First-principles data

At the HSE level, BiF₅ (I4/m) shows an ε_s of 5. According to r²SCAN, Ge₂ON₂ (Pbcn) (temperature: 300) has a four-phonon contribution to the total scattering rate of heat-carrying phonons at 300 K (BTE, r2SCAN) of 17 % and a phonon mean free path at 50% cumulative lattice thermal conductivity at 300 K (BTE, r2SCAN) of 239.4 nm.